Calculated properties

According to r2SCAN with HSE06 band edges, interstitial strontium (Srᵢ) in Sr₄Ta₂O₉ (P6₃/m) (growth conditions most conducive to defect formation) (remark: further charges may be stable) has an E_form (EF at midgap) of -0.33 eV.
According to r2SCAN+rVV10, Ca and In on each other's sites in Ca3In2As4 (Pnnm) (charge: 0) has an energy cost of swapping two nearby atoms of 1.71 eV.
According to DFT-HSE06, InNp2F8 (C2/m) has a computed smallest direct gap of 0.33 eV.
At the optB86b-vdW level, antimony sulfobromide (Pnma) shows a formation energy per atom of -0.49 eV/atom.
According to DFT-PBEsol, Ag₂MgSiO₄ (I4̄) (at a pressure of 8 GPa) has an atomic volume of 12.1 A^3/atom.
According to DFT-HSE06, ordered HgSe₀.₂₅S₀.₇₅ (P4̄3m) has an atomic volume of 26.8 A^3/atom.
According to DFT-HSE06, Si on Al's site next to a vacancy of O in rhombohedral LaAlO3 (R-3c) has a pairing energy for neutral pair from neutral constituents (energy cost of separating the pair) of 0.16 eV.
At the HSEsol level, SrCu₁₆Be₇Si₈Te₃₂ (P4̄2m) shows a net spin moment of 0.00 μB per atom.